Simulation summary

r2SCAN+rVV10 gives non-crystalline Ti<sub>0.53</sub>Nb<sub>0.37</sub>La<sub>0.1</sub>O<sub>2.135</sub> (remark: a learned potential made the glass) a density of 4.46 g/cm3.